{"formula": "Sr(Rh₀.₇₅Ir₀.₂₅)₂", "sg": "Fd-3m, #227", "case": "random alloy", "xc": "r²SCAN", "mean sizes of spin moments in atomic spheres (Ir) [μB]": 0.27, "mean sizes of spin moments in atomic spheres (Rh) [μB]": 0.31}